Simulation summary

Y6C2S in C2/m by r2SCAN → mean interband ε″ (800–2500 nm) 19
Pd5Pt2Zn in Pbam by r2SCAN → mean interband ε″ (800–2500 nm) 59
Au₄Cu₄Pd₅ in I4/m by r2SCAN → mean interband ε″ (800–2500 nm) 39
SnPtY in Pnma by r2SCAN → mean interband ε″ (800–2500 nm) 22
W6Mo in R-3 by r2SCAN → mean interband ε″ (800–2500 nm) 22
Sc₅Si₆ in Cmmm by r2SCAN → mean interband ε″ (800–2500 nm) 28
ZnMn₃ in P4/mmm by r2SCAN → mean interband ε″ (800–2500 nm) 28
Sn₂V₄Nb₃ in P3̄m1 by r2SCAN → mean interband ε″ (800–2500 nm) 37